Calculated properties

a-(Si0.74Te0.26)O2 by r2SCAN+rVV10 (remark: a learned potential made the glass) -> κ_min (Cahill-Pohl, 300 K) 0.86 W/mK, Cahill-Pohl minimum thermal conductivity at high temperature 0.94 W/mK, longitudinal speed of sound 4.60 km/s, S-wave velocity 2.73 km/s
SrLaMgTaO6 (#7), cobalt atom occupying a magnesium lattice site (Co_Mg), in the growth regime where the defect forms most readily by r2SCAN with HSE06 band edges (remark: further charges may be stable) -> formation energy in the +3 charge state with the Fermi level at the valence band maximum -4.49 eV, formation energy in the +2 charge state with the Fermi level at the valence band maximum -3.62 eV, formation energy in the +1 charge state with the Fermi level at the valence band maximum -2.18 eV, formation energy in the -1 charge state with the Fermi level at the valence band maximum 4.63 eV
LiCuPO4 (I-4) by r2SCAN+U -> E_form -2.1 eV/atom
C6H4O4N2·H2O (P-1) by DFT (r2SCAN) -> electronic dielectric permittivity εel (r2SCAN meta-GGA) 2.83
palladseite (Pd17Se15) by DFT (r2SCAN) (remark: metallic, and in good metals electrons carry most of the heat) -> B/G ratio 3.17, speed of sound (longitudinal) 4.36 km/s, shear wave velocity 2.06 km/s, mean sound velocity vm 2.31 km/s, θ_Debye 258 K, κph,min 0.66 W/mK [measured: Debye temperature = 233.3 K (polycrystal, calorimetric, heat capacity)]
NaYNiH6 (#216) by DFT (r2SCAN) -> ε″ (interband, 0.5 eV) 3.2, ε″ (interband, 0.75 eV) 5.1, ε″ (interband, 1 eV) 4.8, ε″ (interband, 1.25 eV) 8.3, ε″ (interband, 1.5 eV) 17, ε″ (interband, 2 eV) 3.8
Fr2TlScCl6 (#225) by r2SCAN+rVV10 -> hull distance 8 meV atom⁻¹, crystal density 4.55 g/cm3, heat of formation with spin-orbit effects included -2.209 eV/atom
Sr2PbO4-type Cd2SnO4, phosphorus atom occupying an oxygen lattice site (P_O) (5-fold site), 1 of 16 replaced by DFT (r2SCAN) -> lattice constant a 5.638 Å, b 10.41 Å, cell length c 3.205 Å, average distance from the dopant site to its 5 nearest neighbors 2.521 Å, atomic volume change ΔΩ/Ω0 5.923 %
HfSnO4 (Pmn21) by Boltzmann equation in the hybrid HSE06 -> ratio of coherences' conductivity κC to total lattice thermal conductivity at 300 K (Boltzmann equation, HSE06) 1.50 %, ratio of maximum to minimum directional lattice thermal conductivity at 300 K from the Boltzmann transport equation with HSE06 1.96, phonon thermal conductivity κph at 300 K in the direction of poorest heat conduction, calculated with HSE06 17.3 W/mK, HSE06-BTE average phonon linewidth normalized by frequency at 300 K 1.06 %, average κL at 300 K (HSE06, BTE) 23.41 W/mK
LiSr2CuP2 (#187) by DFT (r2SCAN) -> electron effective mass 1.10 mₑ
(O2)SnF5 (C2) by hybrid DFT (HSE06) -> largest absolute integrated magnetization in any O atomic sphere 0.30 Bohr magnetons
NiSn2 (#225) by DFT (r2SCAN) -> modulus of elasticity in shear 38.1 GPa, modulus of elasticity 101 GPa, negative ratio of transverse to axial strain 0.32, crystal density 8.17 g/cm3, bulk modulus of elasticity 94.5 GPa, universal elastic anisotropy (AU) 0.21
CuAgAl (#11) by DFT (r2SCAN) -> ε″ (interband, 3 eV) 16, ε″ (interband, 5 eV) 4.3
K6SrBr8 (#225) by r2SCAN+rVV10 -> calculated direct band gap 5.17 eV
ZrN(100) [Fm-3m]/TiO(20-1) [C2/m] interface by r2SCAN+rVV10 -> ideal work of separation 1.63 J/m2, minimum interfacial distance 2.22 Å, contact potential difference -0.409 eV
BeZnSn2As4 (#121) by r2SCAN shifted to the HSE06 gap -> calculated onset energy in excess of the band gap Eg 0.20 eV, energy at which direct absorption first reaches 10 per micrometre 2.10 eV, linear absorption coefficient (direct transitions, 589 nm) 10 per μm, limiting efficiency of a 0.5-micrometre-thick solar cell based on the direct absorption spectrum 22.3 %